When ErNi4Cd (F-43m) is calculated with r2SCAN, the real part of the dielectric function at 633 nm is -12 and the ε_2 at 633 nm is 18. We ran r2SCAN on Al8Ga2Pd (C2/m) and found that its real part of the dielectric function at 633 nm is -37 and its ε_2 at 633 nm is 31. When N4SrZr3 (P63/mmc) is calculated with r2SCAN, the real part of the dielectric function at 633 nm is -5.4 and the ε_2 at 633 nm is 1.9. When Pt3Zn (Cmmm) is calculated with r2SCAN, the real part of the dielectric function at 633 nm is -13 and the ε_2 at 633 nm is 18.